Calculations on Sn₂Ga₂In (space group I4/mmm, no. 139) with r2SCAN meta-GGA yield a distance to the convex hull of 126 meV atom⁻¹, a cohesion energy of 2.79 eV/atom, a total density of states (TDOS) at EF of 0.34 per eV per atom, an unrenormalised electronic heat capacity coefficient of 3.95 mJ/(mol K²), a volumetric mass density of 6.43 g cm⁻³ and a spin-orbit-corrected formation energy per atom of 0.130 eV/atom.
Calculations on ZnBaSi (space group P6₃/mmc, no. 194) with r2SCAN meta-GGA yield a distance to the convex hull of 0.0 meV atom⁻¹, a cohesion energy of 3.19 eV/atom, a total density of states (TDOS) at EF of 0.22 per eV per atom, an unrenormalised electronic heat capacity coefficient of 1.53 mJ/(mol K²) and a volumetric mass density of 4.75 g cm⁻³.
With r2SCAN meta-GGA, we obtain for LaNi2GaGe (space group P4/nmm) a distance to the convex hull of 0.0 meV atom⁻¹, a cohesion energy of 4.65 eV/atom, a total density of states (TDOS) at EF of 0.80 per eV per atom, an unrenormalised electronic heat capacity coefficient of 9.45 mJ/(mol K²) and a volumetric mass density of 7.71 g cm⁻³.
With r2SCAN meta-GGA, we obtain for ordered MnAs₀.₅P₀.₅ (space group Pmmn, no. 59) a distance to the convex hull of 11 meV atom⁻¹, a cohesion energy of 3.67 eV/atom, a total density of states (TDOS) at EF of 0.45 per eV per atom, an unrenormalised electronic heat capacity coefficient of 2.12 mJ/(mol K²) and a volumetric mass density of 5.65 g cm⁻³.
Calculations on Al₄Ag₂Y₃ (space group C2/m, no. 12) with r2SCAN meta-GGA yield a distance to the convex hull of 20 meV atom⁻¹, a cohesion energy of 4.09 eV/atom, a total density of states (TDOS) at EF of 0.49 per eV per atom, an unrenormalised electronic heat capacity coefficient of 10.44 mJ/(mol K²) and a volumetric mass density of 5.06 g cm⁻³.
Calculations on Ni₄MnY₂Ge₃ (space group P4̄m2, no. 115) with r2SCAN meta-GGA yield a distance to the convex hull of 26 meV atom⁻¹, a cohesion energy of 4.81 eV/atom, a total density of states (TDOS) at EF of 0.61 per eV per atom, an unrenormalised electronic heat capacity coefficient of 14.4 mJ/(mol K²) and a volumetric mass density of 7.21 g cm⁻³.
Calculations on Cr₂BaS₄ (space group Pmmn, no. 59) with r2SCAN meta-GGA yield a heat capacity at constant volume (50 K) of 31.5 J/(mol K), a heat capacity at constant volume (100 K) of 83.3 J/(mol K), a heat capacity at constant volume (200 K) of 139.3 J/(mol K), a heat capacity at constant volume (298 K) of 156.8 J/(mol K), a heat capacity at constant volume (600 K) of 170.1 J/(mol K) and a heat capacity at constant volume (1000 K) of 172.9 J/(mol K).
Calculations on gamma′-Ni3Al (space group Pm-3m) (double counting: fixed, kelvin: 600) with PBEsol+DMFT at 600 K with a fixed double counting, paramagnetic yield a charge gap of the paramagnetic DMFT solution of 0.0 eV, a m*/m_band (DMFT) of 1.60, a linear specific-heat coefficient γ (DMFT, per f.u.) of 20.7 mJ/(mol K²), a largest screened local moment along one axis from paramagnetic DMFT of 0.10 Bohr magnetons and a maximum root-mean-square z component of the instantaneous local moment in DMFT of 1.00 Bohr magnetons. Experiment gives Ni3Al (Cu3Au type, Pm-3m) a Sommerfeld coefficient of 26 mJ/(mol K²). Experiment gives Ni75Al25 (Cu3Au type, Pm-3m) a band gap of 0 eV (a metal, no gap).
Calculations on Ga₈CoTb₂ (space group P4/mmm, no. 123) with r2SCAN meta-GGA yield a distance to the convex hull of 18 meV atom⁻¹, a total density of states (TDOS) at EF of 0.32 per eV per atom, an unrenormalised electronic heat capacity coefficient of 8.4 mJ/(mol K²) and a volumetric mass density of 7.96 g cm⁻³.
Calculations on CuAl₂ with 3/8 of the Cu sublattice occupied by Zn and 3/16 of the Al sublattice by Sb with r2SCAN meta-GGA (remark: it fails the test of stability) yield a volume change on formation from the elements of -1.54 %, a formation energy relative to the pure elements of 0.0253 eV/atom and a ΔE vs. competing phases of 0.20 eV/atom.
Calculations on Zn₉Au₄La (space group I4/mcm, no. 140) with r2SCAN meta-GGA yield a distance to the convex hull of 0.0 meV atom⁻¹, a cohesion energy of 2.59 eV/atom, a total density of states (TDOS) at EF of 0.35 per eV per atom, an unrenormalised electronic heat capacity coefficient of 11.6 mJ/(mol K²), a volumetric mass density of 10.74 g cm⁻³ and a spin-orbit-corrected formation energy per atom of -0.401 eV/atom.
Calculations on Pt₁₂MnTi₃ (space group P4/mmm, no. 123) with r2SCAN meta-GGA yield a distance to the convex hull of 0.0 meV atom⁻¹, a cohesion energy of 6.18 eV/atom, a total density of states (TDOS) at EF of 0.49 per eV per atom, an unrenormalised electronic heat capacity coefficient of 18.4 mJ/(mol K²), a volumetric mass density of 17.51 g cm⁻³ and a spin-orbit-corrected formation energy per atom of -0.822 eV/atom.
With r²SCAN, harmonic, at constant volume, we obtain for Ni₂₈Nb₄Ta₅ (space group C2/m, no. 12) a harmonic vibrational heat capacity at 298 K calculated with r2SCAN of 858 J/(mol K).
Calculations on Al₂NiTi (space group P4/mmm, no. 123) with r2SCAN meta-GGA yield a distance to the convex hull of 97 meV atom⁻¹, a cohesion energy of 4.63 eV/atom, a total density of states (TDOS) at EF of 0.45 per eV per atom, an unrenormalised electronic heat capacity coefficient of 4.24 mJ/(mol K²) and a volumetric mass density of 4.76 g cm⁻³.
With r2SCAN meta-GGA, we obtain for AlIn₄Mg₃Ba₂ (space group P4̄m2, no. 115) a distance to the convex hull of 43 meV atom⁻¹, a cohesion energy of 2.62 eV/atom, a total density of states (TDOS) at EF of 0.39 per eV per atom, an unrenormalised electronic heat capacity coefficient of 9.2 mJ/(mol K²) and a volumetric mass density of 4.83 g cm⁻³.
Calculations on SrIrGe2 (space group Cmcm) with r2SCAN meta-GGA yield a distance to the convex hull of 10 meV atom⁻¹, a cohesion energy of 4.82 eV/atom, a total density of states (TDOS) at EF of 0.43 per eV per atom, an unrenormalised electronic heat capacity coefficient of 4.08 mJ/(mol K²), a volumetric mass density of 8.29 g cm⁻³ and a spin-orbit-corrected formation energy per atom of -0.647 eV/atom.